| formula | symmetry | case | functional | remark | theoretical band gap Eg [eV] |
|---|---|---|---|---|---|
| Fe3PtAs4 | Pm | - | HSE06 hybrid DFT | - | 0.00 |
| Li4RaBi2 | R-3m | - | HSE06 hybrid DFT | - | 0.85 |
| Rb4TeHI | I4mm | - | DD-PBE0 | - | 4.00 |
| SrMgO4 | C2 | - | RS-DDH | - | 6.02 |
| rubidium neodymium tetraphosphate (RbNdP4O12) | C2/c | - | HSE06 hybrid DFT | 4f levels left out | 7.41 |
| calcium orthogermanate (Ca2GeO4) | Ama2 | on the lattice of Sr2GeO4 | PBEsol+D3(BJ) | - | 2.99 |
| Pd2CuSn4 | R-3m | +3% biaxial strain in the (11-20) plane | HSE06 hybrid DFT | - | 0.00 |
| CsYbGaS3 | Cmcm | - | HSE06 hybrid DFT | - | 0.76 |
| RuCo2Al3 | P4/mmm | - | r²SCAN+SOC | - | 0.00 |
| LaRu4P3 | P4/mmm | - | r2SCAN meta-GGA | - | 0.00 |
| Eu6Mg7H26 | C2/m | - | HSE06 hybrid DFT | - | 2.08 |
| MnAs2O6 | P-31m | - | HSE06 hybrid DFT | - | 3.72 |
| NbTiSi2 | Pmn21 | - | DFT-LDA | - | 0.00 |
| disilicon dinitride oxide (Si2N2O) | Cmc21 | +4.5% biaxial strain in the (001) plane, other dimensions held | mBEEF | - | 5.08 |
| Ba2SbBr | R-3m | - | DD-RSH-CAM | - | 1.90 |
| Eu2SnO4 | Pbam | - | HSE06 hybrid DFT | - | 0.26 |